Simulation summary

LDA+U gives Rb₃VO₄ (rubidium orthovanadate) in I4̄2m, No. 121 an average volume per atom of 21.0 Å^3/atom. r2SCAN meta-GGA gives CaMgPd₆ in P4/mmm, No. 123 a real part of the dielectric function at 633 nm of -2.7 and an imaginary dielectric function ε2(633 nm) of 16.